DFT results

spinel ZnMn2O4 by PBE0 -> theoretical band gap 3.86 eV [experiment: band gap = 1.7 eV (spinel, p-type)]
A-type Dy2O3(0001) surface by r2SCAN+rVV10 (remark: 4f levels left out) -> surface ionization energy 6.66 eV
Ca1 Cu1 F1 S1 (space group P4/nmm), H interstitial defect (H_i) by r2SCAN with HSE06 band edges -> spectral width of the emission at T = 300 K (h⁺ capture, initial q = -1) 0.48 eV
CaZnBr4 (space group Cmcm) by r2SCAN+rVV10 -> hull distance 33 meV/atom, cohesive energy (E_coh) 3.26 eV atom⁻¹, ρ_calc 3.87 g/cm3
ordered Mg0.5Cd0.5Te (space group R3m), Mg-site Cr (Cr_Mg), in the growth limit that most favours this defect by r2SCAN+rVV10 with HSE06 band edges -> formation energy with the Fermi level at midgap 0.90 eV
F9 Mg1 Ni2 Tl3 (space group P-3m1) by r2SCAN+U -> number of 2p electrons per fluorine atom in filled states 5.7, DOS-weighted average of E − E_VBM over occupied F 2p states -3.44 eV
Cu3 Ni2 (space group Immm), biaxial ε_∥ = -1%, (100) plane by MACE-MPA-0 (machine-learned potential) -> E_strain 2.096 meV/atom, mean biaxial stress (tension positive) -2.955 GPa
Cu1 Fe2 Ni1 (space group Pmmm) by r2SCAN -> copper electric field gradient (V_zz) -0.91 ×10²¹ V/m², Cu quadrupolar asymmetry parameter η_Q 0.34, Cu quadrupolar coupling constant C_Q (absolute value) 4.83 MHz, highest-frequency Cu NQR line 2.46 MHz
H2 O4 P1 Tl1 (space group P2_1/c), holes by HSE06 with spin–orbit coupling -> maximum power factor per unit relaxation time (PF/τ) at 300 K 8.7 ×10¹⁰ W/(m K² s), maximum power factor per unit relaxation time (PF/τ) at 600 K 21 ×10¹⁰ W/(m K² s), maximum power factor per unit relaxation time (PF/τ) at 900 K 29 ×10¹⁰ W/(m K² s)
Ta2V3W (space group R-3m), +1% biaxial strain in the (11-20) plane by HSE06 -> theoretical band gap 0.00 eV
CaGeO3 wollastonite by r2SCAN with independent particles and HSE06's gap, where absorption reaches 1 per μm (remark: by direct transitions alone, 0.24 eV above the indirect gap) -> photon energy at which the absorption coefficient reaches 1 μm⁻¹ 5.68 eV
In2 Pt9 Sb1 (space group P4/mmm) by r2SCAN (remark: metallic, and in good metals electrons carry most of the heat) -> bulk-to-shear modulus ratio 3.38, longitudinal wave velocity 4.12 km/s, shear wave velocity 1.90 km/s, Debye-averaged speed of sound 2.14 km/s, Debye temperature T_D 251 K, amorphous limit of the lattice thermal conductivity 0.68 W/mK